Calculated properties

Task: estimate the DFT-PBEsol result for tetragonal Nb1 Sc4 Si4 V3 (space group I-42m).
Answer: D(E) averaged from about 0.4 eV below to about 0.4 eV above E_F 0.828 states/eV per atom, spin polarization near E_F 0.16 % and maximum local spin moment 0.135 μB

Task: estimate the DFT-PBEsol result for Mg4La2AuAg (space group Amm2) (Amm2 order with 67% unlike pairs).
Answer: D(E) averaged from about 0.4 eV below to about 0.4 eV above E_F 0.645 states/eV per atom

Task: estimate the r2SCAN+SOC result for neutral Ta on the Cu site in triclinic Cu4 Ge4 Ta5 (space group P-1) (simulation box of 26 atoms).
Answer: D(E) averaged from about 0.4 eV below to about 0.4 eV above E_F 0.331 states/eV per atom

Task: estimate the DFT-PBEsol result for SnSi2 (space group Pmna) (+2% uniaxial strain along [010]).
Answer: D(E) averaged from about 0.4 eV below to about 0.4 eV above E_F 0.185 states/eV per atom, strain energy 2.337 meV atom⁻¹ and uniaxial stress (tension positive) 1.260 GPa

Task: estimate the DFT-PBEsol result for orthorhombic Co5 Pt6 Si1 (space group Cmmm).
Answer: D(E) averaged from about 0.4 eV below to about 0.4 eV above E_F 1.075 states/eV per atom, spin polarization near E_F -59.48 % and maximum local spin moment 1.895 μB

Task: estimate the optPBE-vdW result for neutral Cu on the As site in rhombohedral As1 Cu1 Ge1 Se1 (space group R3m) (simulation box of 28 atoms).
Answer: D(E) averaged from about 0.4 eV below to about 0.4 eV above E_F 0.252 states/eV per atom

Task: estimate the DFT-r2SCAN result for a Sb dopant on a Ta site (next to 6 N) in orthorhombic C1 N5 Nb4 Ta2 (space group Pmm2) (on 1 of 8 sublattice sites).
Answer: D(E) averaged from about 0.4 eV below to about 0.4 eV above E_F 0.286 states/eV per atom

Q: What does DFT-HSE06 give for Mg4In5Ga (space group P-1)?
A: The D(E) averaged from about 0.4 eV below to about 0.4 eV above E_F is 0.345 states/eV per atom.

Task: estimate the r2SCAN+D3(BJ) result for Zr substituting for Sr in Sr2HfAlO6 (space group Fm-3m) (1 in 8).
Answer: D(E) averaged from about 0.4 eV below to about 0.4 eV above E_F 0.441 states/eV per atom

Q: What does DFT-HSE06 give for a Ge dopant on a Sn site (site 2 of 3) in orthorhombic La2 Mg1 Sn8 (space group Cmmm) (on 1 of 24 sublattice sites)?
A: The D(E) averaged from about 0.4 eV below to about 0.4 eV above E_F is 0.438 states/eV per atom.

Q: What does DFT-HSE06 give for orthorhombic Rh5 Ti6 V1 (space group Cmmm)?
A: The D(E) averaged from about 0.4 eV below to about 0.4 eV above E_F is 0.575 states/eV per atom.

Task: estimate the r2SCAN+rVV10 result for trigonal S8 Ta1 Ti2 W1 (space group P3m1).
Answer: D(E) averaged from about 0.4 eV below to about 0.4 eV above E_F 0.365 states/eV per atom

Q: What does DFT-PBEsol give for orthorhombic As3 S1 Sc4 (space group Cmmm)?
A: The D(E) averaged from about 0.4 eV below to about 0.4 eV above E_F is 0.257 states/eV per atom.

Q: What does DFT (LDA) give for trigonal S1 Se3 Sn3 Te2 (space group P3m1) (P3m1-ordered, unlike-pair fraction 0%)?
A: The D(E) averaged from about 0.4 eV below to about 0.4 eV above E_F is 0.292 states/eV per atom.

Q: What does v2-sregTM give for a K dopant on a Ti site in C54 titanium disilicide (space group Fddd) (25% K-doped)?
A: The D(E) averaged from about 0.4 eV below to about 0.4 eV above E_F is 0.502 states/eV per atom.

Task: estimate the DFT-r2SCAN result for orthorhombic Au1 Ga1 La1 Zn2 (space group F222).
Answer: D(E) averaged from about 0.4 eV below to about 0.4 eV above E_F 0.573 states/eV per atom and highest Γ-point phonon frequency of the simulation cell 221.0 cm^-1